Q: What does GGA-PBE give for VW3S7Se (P3m1, trigonal) (remark: another spin order may be lower)?
A: The net magnetic moment is 0.79 μB/formula unit.

Q: What does r²SCAN give for K2Ge2O5 (R3)?
A: The net magnetic moment is 0.00 μB/formula unit.

Q: What does optB86b-vdW give for Sc2CCl2 (R-3m, rhombohedral)?
A: The net magnetic moment is 0.00 μB/formula unit.

Task: estimate the GGA-PBEsol result for intermetallic Pd2PtAl6 (Immm, orthorhombic).
Answer: net magnetic moment 0.00 μB/formula unit

Q: What does LDA give for HMnSe2 (Cmcm) (remark: another spin order may be lower)?
A: The net magnetic moment is 3.60 μB/formula unit.

Task: estimate the GGA-PBEsol result for CrP4 (Immm) (remark: another spin order may be lower).
Answer: net magnetic moment 1.60 μB/formula unit

Task: estimate the r2SCAN+rVV10 result for the strontium silicide SrSi (Immm, orthorhombic) (remark: the magnetic order is undecided).
Answer: net magnetic moment 0.1 μB/formula unit

Task: estimate the r²SCAN result for the strontium lead antimonide SrPb2Sb2 (P-3m1, trigonal).
Answer: net magnetic moment 0.00 μB/formula unit

Task: estimate the rev-vdW-DF2 result for ilmenite TiCoO3 (remark: in its own antiferromagnetic order).
Answer: net magnetic moment 0.00 μB/formula unit

Task: estimate the r²SCAN result for ReMnO3F2 (Cmcm, orthorhombic).
Answer: net magnetic moment 0.00 μB/formula unit

Q: What does optB88-vdW+SOC give for intermetallic MnAl (Pm-3m, cubic) (remark: another spin order may be lower)?
A: The net magnetic moment is 1.93 μB/formula unit.

Q: What does r²SCAN give for UOF (P4/nmm, tetragonal)?
A: The net magnetic moment is 0.00 μB/formula unit.

Q: What does HSEsol give for h-MnHoO3 (remark: 4f moments left out)?
A: The net magnetic moment is 1.33 μB/formula unit.

Task: estimate the HSE06+D3 result for TlAl7P8S32 (P2).
Answer: net magnetic moment 0.00 μB/formula unit

Task: estimate the r²SCAN result for Hf3IrC2 (P63/mmc).
Answer: net magnetic moment 0.00 μB/formula unit

Q: What does r2SCAN+rVV10 give for Pt2Mo-type Ni2V?
A: The net magnetic moment is 0.00 μB/formula unit.